When In3CrF6 [P4/mnc] is calculated with r2SCAN+U, the fluorine 2p occupation number per atom is 5.6 and the DOS-weighted average of E − E_VBM over occupied F 2p states is -4.62 eV.
When Cs3AuHF [P2_1/m] is calculated with r2SCAN+rVV10, the cesium 5p occupation number per atom is 6.0, the DOS-weighted average of E − E_VBM over occupied Cs 5p states is -7.99 eV, the gold 5d occupation number per atom is 10, the DOS-weighted average of E − E_VBM over occupied Au 5d states is -1.90 eV, the hydrogen 1s occupation number per atom is 1.6 and the DOS-weighted average of E − E_VBM over occupied H 1s states is -0.16 eV.
We ran r2SCAN on Pd2B [Pnnm] and found that its palladium 4d occupation number per atom is 9.1, its centroid of the occupied Pd 4d PDOS (E_F = 0) is -3.65 eV, its boron 2p occupation number per atom is 2.3 and its centroid of the occupied B 2p PDOS (E_F = 0) is -4.78 eV.
We ran r2SCAN+rVV10 on C8H20N6O4S2 [P-1] and found that its nitrogen 2p occupation number per atom is 3.9, its DOS-weighted average of E − E_VBM over occupied N 2p states is -6.27 eV, its sulfur 3p occupation number per atom is 4.4 and its DOS-weighted average of E − E_VBM over occupied S 3p states is -1.57 eV.
When Sc4Ni2RhZn [R-3m] is calculated with r2SCAN, the zinc 3d occupation number per atom is 9.9 and the centroid of the occupied Zn 3d PDOS (E_F = 0) is -7.49 eV.
When La5In2Bi2 [Cmce] is calculated with r2SCAN+rVV10, the lanthanum 5d occupation number per atom is 2.0, the centroid of the occupied La 5d PDOS (E_F = 0) is -1.72 eV, the lanthanum 4f occupation number per atom is 0.1, the centroid of the occupied La 4f PDOS (E_F = 0) is -1.28 eV, the indium 5s occupation number per atom is 1.1 and the centroid of the occupied In 5s PDOS (E_F = 0) is -5.26 eV.
We ran r2SCAN on LuZn3P3 [P6_3/mmc] and found that its lutetium 5d occupation number per atom is 2.1, its lutetium 4f occupation number per atom is 14, its DOS-weighted average of E − E_VBM over occupied Lu 4f states is -5.57 eV, its zinc 3d occupation number per atom is 10, its DOS-weighted average of E − E_VBM over occupied Zn 3d states is -7.60 eV and its phosphorus 3p occupation number per atom is 4.5.
We ran r2SCAN on HfRhPdZn [I-4m2] and found that its hafnium 5d occupation number per atom is 3.0, its centroid of the occupied Hf 5d PDOS (E_F = 0) is -3.09 eV, its rhodium 4d occupation number per atom is 8.5, its centroid of the occupied Rh 4d PDOS (E_F = 0) is -2.77 eV, its palladium 4d occupation number per atom is 9.2 and its centroid of the occupied Pd 4d PDOS (E_F = 0) is -3.99 eV.
When Ta3Te4Se2 [C2/m] is calculated with r2SCAN+rVV10, the tantalum 5d occupation number per atom is 4.1, the centroid of the occupied Ta 5d PDOS (E_F = 0) is -2.81 eV, the tellurium 5s occupation number per atom is 1.8, the centroid of the occupied Te 5s PDOS (E_F = 0) is -11.43 eV, the tellurium 5p occupation number per atom is 4.2 and the centroid of the occupied Te 5p PDOS (E_F = 0) is -3.10 eV.
When Cu8Au2Ge [C2/m] is calculated with r2SCAN, the germanium 4p occupation number per atom is 3.4 and the centroid of the occupied Ge 4p PDOS (E_F = 0) is -3.81 eV.
We ran r2SCAN+rVV10 on CoTeI [Pmmn] and found that its iodine 5p occupation number per atom is 5.2 and its centroid of the occupied I 5p PDOS (E_F = 0) is -2.79 eV.
When CaMg6Zr [P4/mmm] is calculated with r2SCAN, the zirconium 4d occupation number per atom is 3.9 and the centroid of the occupied Zr 4d PDOS (E_F = 0) is -1.12 eV.
When Mo2TeS3 [P3m1] is calculated with r2SCAN+rVV10, the sulfur 3p occupation number per atom is 4.3 and the DOS-weighted average of E − E_VBM over occupied S 3p states is -4.13 eV.
When Sc3Fe2Ge4 [P-1] is calculated with r2SCAN, the germanium 4p occupation number per atom is 3.2 and the centroid of the occupied Ge 4p PDOS (E_F = 0) is -3.25 eV.
When Zr4RuRh3 [I4/mmm] is calculated with r2SCAN, the zirconium 4d occupation number per atom is 2.9, the centroid of the occupied Zr 4d PDOS (E_F = 0) is -3.07 eV, the ruthenium 4d occupation number per atom is 7.4, the centroid of the occupied Ru 4d PDOS (E_F = 0) is -2.86 eV, the rhodium 4d occupation number per atom is 8.3 and the centroid of the occupied Rh 4d PDOS (E_F = 0) is -3.30 eV.
When CaAu4Al8Si [I4/mmm] is calculated with r2SCAN, the gold 5d occupation number per atom is 9.5, the centroid of the occupied Au 5d PDOS (E_F = 0) is -6.25 eV, the aluminum 3p occupation number per atom is 2.3, the centroid of the occupied Al 3p PDOS (E_F = 0) is -3.89 eV, the silicon 3p occupation number per atom is 3.4 and the centroid of the occupied Si 3p PDOS (E_F = 0) is -3.33 eV.